{"compound": "BGdGeO5", "space_group": "P21/c, No. 14", "method": "an estimate of Ce³⁺'s light (r2SCAN+U ΔSCF and a learned potential's force constants)", "estimated Ce³⁺ Stokes shift [eV]": 0.23, "estimated bandwidth of each component of the Ce³⁺ emission doublet at 300 K [meV]": 196}
{"compound": "AlLi2Rh", "space_group": "F-43m, No. 216", "method": "DFT (r2SCAN)", "g(EF) [per eV per atom]": 0.31}